Calculated properties

Q: What does r²SCAN give for orthorhombic TiPt<sub>2</sub> (space group Cmcm)?
A: The electric field gradient V<sub>zz</sub> at Ti is 0.79 ×10²¹ V/m², the (V<sub>xx</sub> − V<sub>yy</sub>)/V<sub>zz</sub> at the Ti site is 0.73, the Ti NQCC (absolute value) is 4.74 MHz and the highest Ti NQR frequency is 0.958 MHz.

Q: What does r²SCAN give for rhombohedral GaIrO<sub>3</sub> (space group R-3)?
A: The shear modulus of elasticity is 78 GPa and the tensile modulus is 212 GPa.

Task: estimate the HSE06 result for a pair made of O-site N and O-site N in alpha-Al<sub>2</sub>O<sub>3</sub> (space group R-3c) (remark: N_O–N_O(+4) may not be converged; the host may rearrange around N_O–N_O(+4)).
Answer: defect magnetic moment μ in the q = +4 state 0 Bohr magnetons

Task: estimate the r²SCAN result for orthorhombic CaAgScSe<sub>3</sub> (space group Cmcm).
Answer: average Bader charge of Ag 0.10 e, average Bader charge of Ca 1.53 e, average Bader charge of Sc 1.81 e and average Bader charge of Se -1.15 e

Q: What does PBEsol give for tetragonal SrPd<sub>2</sub>Al<sub>2</sub>(100) (space group I4/mmm)?
A: The work function φ is 3.7 eV.

Task: estimate the r²SCAN result for rhombohedral TiPt<sub>2</sub>Al<sub>4</sub> (space group R-3m) (ε<sub>biax</sub> = +0.75% in the (11-20) plane).
Answer: lattice parameter c 21.04 angstrom, crystallographic density D<sub>x</sub> 8.162 g cm⁻³, mean distance to the closest neighbouring atom 2.554 angstrom, minimum first-shell distance around Ti 2.725 angstrom, first-shell Ti bond distance (max.) 3.015 angstrom and (11-20) out-of-plane strain -0.697 %

Task: estimate the PBE0 result for calcite-type VBO<sub>3</sub> (based on the r²SCAN + U crystal structure).
Answer: theoretical band gap 3.6 eV

Q: What does r²SCAN give for tetragonal Fe<sub>2</sub>Co (space group I4/mmm) (remark: metallic, and in good metals electrons carry most of the heat)?
A: The B/G is 1.86, the longitudinal sound velocity v<sub>L</sub> is 6.40 km s⁻¹, the S-wave velocity V<sub>S</sub> is 3.58 km s⁻¹, the average speed of sound is 3.99 km s⁻¹, the Debye temperature is 526 K and the amorphous limit of the lattice thermal conductivity is 1.5 W/(m K).

Q: What does r²SCAN give for monoclinic Hf<sub>3</sub>Rh<sub>2</sub>Pd<sub>2</sub> (space group C2/m)?
A: The CIE L* is 74, the a* coordinate in CIELAB color space is 1, the CIE b* is 1 and the colour coordinate C* (CIELAB) is 1.

Q: What does vdW-DF-C09 give for orthorhombic Na<sub>2</sub>Al<sub>2</sub>PoTe<sub>3</sub> (space group Fmm2)?
A: The mixing enthalpy with respect to I4/mcm NaAlPo<sub>2</sub> and I4/mcm NaAlTe<sub>2</sub> is 2.648 meV per atom.

Q: What does r2SCAN+rVV10 give for BeSe (110)/MnO<sub>2</sub> (100)?
A: The ideal work of separation is 1.58 J/m2, the shortest interatomic distance across the interface is 1.54 angstrom and the interface dipole is -1.20 eV.

Task: estimate the PBEsol result for Hf4MoC2N3 (space group I4mm).
Answer: frequency of the lowest Γ-point optical mode (negative values denote imaginary frequencies) 82.85 cm^-1

Q: What does r2SCAN with spin–orbit coupling give for holes in Rb2Ba3Cu2Sb2S10 (space group C2/m) (remark: The undoped crystal's own electrons and holes change the coefficient by 10 μV/K or more up to 10¹⁸ per cm³ at 900 K, and the second set's often at heavier doping and lower temperature too. Those values hang on the gap, and on giving electrons and holes the same relaxation time. r2SCAN usually makes a gap too narrow)?
A: The (PF/τ)_max (300 K) is 7.7 ×10¹⁰ W/(m K² s), the (PF/τ)_max (600 K) is 9.5 ×10¹⁰ W/(m K² s) and the (PF/τ)_max (900 K) is 10 ×10¹⁰ W/(m K² s).

Experiment gives Zr3N4 (I-43d) a band gap of 1.6 eV (cubic Th3P4 type, direct; spectroscopy combined with theory, soft X-ray spectroscopy).
Task: estimate the r²SCAN result for c-Zr3N4 (space group I-43d).
Answer: theoretical band gap 1.0 eV

Task: estimate the r²SCAN result for tetragonal RbAs<sub>4</sub>F<sub>13</sub> (space group I-4).
Answer: electron effective mass m* 2.70 m_0

Q: What does r²SCAN give for tetragonal Mg<sub>2</sub>Rh<sub>4</sub>GaSn (space group P4/mmm)?
A: The electric field gradient V<sub>zz</sub> at Rh is -1.22 ×10²¹ V/m², the (V<sub>xx</sub> − V<sub>yy</sub>)/V<sub>zz</sub> at the Rh site is 0.59, the electric field gradient V<sub>zz</sub> at Ga is -0.27 ×10²¹ V/m², the (V<sub>xx</sub> − V<sub>yy</sub>)/V<sub>zz</sub> at the Ga site is 0.00, the Ga NQCC (absolute value) is 1.14 MHz and the highest Ga NQR frequency is 0.568 MHz.

Q: What does r²SCAN give for Zr2IrGe2 (space group C2/m)?
A: The CIE L* is 76, the a* coordinate in CIELAB color space is -1, the CIE b* is 2 and the colour coordinate C* (CIELAB) is 2.

Q: What does r²SCAN give for orthorhombic CmRuCu (space group Imma)?
A: The Cm spin moment magnitude (with SOC) is 6.61 Bohr magnetons and the Ru-projected spin moment magnitude from a calculation with spin-orbit coupling is 0.29 Bohr magnetons.

Task: estimate the r²SCAN result for Sr2MgPt3Sn4 (space group P-4m2).
Answer: absorption cross section per unit volume of a small sphere in water from 400 to 700 nm 27 μm²/μm³ and absorption cross section per unit volume of a small sphere in water from 700 to 1350 nm 7.2 μm²/μm³

Q: What does r2SCAN with HSE06 band edges give for Pm on Zr's site in Zr(PO4)F (space group C2/c) (in the growth that favours it most) (remark: further charges may be stable)?
A: The charge-state 0 formation energy (E<sub>F</sub> at the VB maximum) is 2.66 eV and the charge-state -1 formation energy (E<sub>F</sub> at the VB maximum) is 4.46 eV.

Task: estimate the r2SCAN+rVV10 result for tetragonal SrCa<sub>3</sub>Se<sub>4</sub> (space group P4/mmm).
Answer: highest lattice vibrational frequency 264 cm^-1, maximum ω<sub>LO</sub>(Γ) 264 cm^-1, centroid of the phonon DOS 144 cm^-1, equivalent Debye temperature for the first phonon frequency moment 276 K, largest frequency gap in the phonon band structure 0 cm^-1 and zero-point vibrational energy (ZPVE) 26.8 meV per atom

Task: estimate the PBEsol result for tetragonal IrNi<sub>2</sub>Cu (space group P4/mmm).
Answer: average volume per atom 12 Å³ per atom

Q: What does r²SCAN give for monoclinic Ag<sub>6</sub>Al<sub>5</sub> (space group Cm)?
A: The N_4d(E<sub>F</sub>) of Ag in states/(eV·Ag atom) is 0.060 and the N_3p(E<sub>F</sub>) of Al in states/(eV·Al atom) is 0.32.

Task: estimate the r²SCAN result for monoclinic Ca<sub>2</sub>ZnSnF<sub>8</sub> (space group P2/m).
Answer: C46 7.2 GPa